DFT results

Formula & Symmetry & Functional & Remark & Result \\
\hline
EuAc3O4S2 & P3m1 & r2SCAN meta-GGA & the magnetic order is undecided & magnetic moment per formula unit 6.0 μB \\
NiFe₇N₂ & I4/mmm & r2SCAN meta-GGA & another spin order may be lower & magnetic moment 19.45 μB per formula unit \\
β-Cu₂As₂O₇ & - & r2SCAN meta-GGA & other calculations of this phase find no net moment & total magnetic moment 2.00 μB per formula unit \\
Pt₂PdNiO₆ & Cmmm & r2SCAN meta-GGA & - & magnetic moment 0.00 μB/formula unit \\
HgIBr & Pmmn & r2SCAN+rVV10 & - & net moment 0.00 μB/formula unit \\
Ni₅LaAs₃ & Cmcm & r2SCAN meta-GGA & - & net moment per formula unit 0.00 μB \\
AlCdCuS₃ & C222₁ & r2SCAN meta-GGA & - & magnetic moment 0.00 μB/formula unit \\
Ba₂BrCl₃ & Pn3̄m & r2SCAN+rVV10 & - & total magnetic moment per formula unit 0.00 μB \\
MnCs₃F₇ & P4/mbm & r2SCAN+U & the magnetic order is undecided & total spin moment per formula unit 3.00 μB \\
TiMnSc₂O₆ & R3 & optB88-vdW+U & other calculations of this phase find no net moment & total magnetic moment 5.0 μB per formula unit \\
Sn₃Ni & P6₃/m & r2SCAN meta-GGA & - & magnetic moment 0.00 μB per formula unit \\
VRbCs₂OF₅ & I4mm & r2SCAN meta-GGA & - & net magnetisation 1.0 μB per formula unit \\
ZrTi2In5 & I4/mmm & r2SCAN meta-GGA & - & total magnetic moment per formula unit 0.00 μB \\
Ca₃As₂ & Pbcn & r2SCAN meta-GGA & - & magnetic moment 0.00 μB/formula unit \\
C15 Co₂Ta & - & revPBE & - & magnetic moment 0.73 μB/formula unit \\
Zr₂VS₃Se₃ & P3m1 & PBE+D3(BJ) & another spin order may be lower & total magnetic moment 1.02 μB/formula unit \\
Hg₃Fe₆Mn₄ & P4̄m2 & r2SCAN meta-GGA & - & total magnetic moment 0.00 μB/formula unit \\
FeMn₃Ta₂ & P6₃/mmc & r2SCAN meta-GGA & - & net moment 0.00 μB/formula unit \\
TiNiO₃ & R3̄ & r2SCAN meta-GGA & other calculations of this phase find no net moment & total magnetic moment per formula unit 2.00 μB \\
GaNi₄Mn₄Nb₄Si₃ & P4̄3m & r2SCAN meta-GGA & doubtful; another spin order may be lower & total magnetic moment 7.00 μB per formula unit \\
Ti4CAs3 & P63/mmc & r2SCAN meta-GGA & - & magnetic moment 1.58 μB per formula unit \\
Bi₃Te₄ & R3̄m & vdW-DF-cx & - & magnetic moment per formula unit 0.00 μB \\
PtSb₂S₄ & P4/ncc & r2SCAN+rVV10 & - & magnetic moment per formula unit 0.00 μB \\
NiCu₂SiS₄ & Fmm2 & HSE06 hybrid DFT & - & total spin moment 0.00 μB/formula unit \\
TaTiHf₂O₈ & C2/m & MGGAC & another spin order may be lower & net moment per formula unit 1.00 μB \\
Sc3Ni2Si3 & Cmcm & r2SCAN meta-GGA & - & magnetic moment 0.00 μB per formula unit \\
CoNa₅SO₂ & P4/mmm & PBE+U & other calculations of this phase find no net moment & total spin moment per formula unit 2.00 μB \\
Hg2TeO4 & C2/c & r2SCAN+rVV10 & - & total magnetic moment 0.00 μB/formula unit \\
Fe5Si3 & I4/mcm & r2SCAN meta-GGA & - & magnetic moment 0.00 μB/formula unit \\
PdPbCs₂F₆ & Fm3̄m & r2SCAN meta-GGA & - & magnetic moment 0.00 μB per formula unit \\
Au₃LaO₆ & P2₁/m & r2SCAN meta-GGA & - & magnetic moment 0.00 μB/formula unit \\
Ga₂CaBa₄Sb & I4/mcm & r2SCAN meta-GGA & - & net magnetic moment 1.00 μB per formula unit \\